NdAl3(BO3)4 (space group R32); DFT (r2SCAN) (remark: signs depend on the cell's orientation); ions' part of the Pockels coefficient (r11): 0.67 pm/V; ions' part of the Pockels coefficient (r41): 0.09 pm/V
Hf-Nb-Ga compound Hf3Nb2Ga3 (space group P63/mcm); DFT (r2SCAN); rms displacement along one axis at 0 K (Hf): 0.030 Å; rms displacement along one axis at 0 K (Nb): 0.033 Å; rms displacement along one axis at 0 K (Ga): 0.039 Å
TiIrCu4 (space group F-43m); WC; volume: 12.4 Å³/atom
high-pressure delta-vanadium(V) oxide; r2SCAN with spin–orbit coupling; undoped Seebeck coefficient with scattering by density of states (900 K): -442 μV/K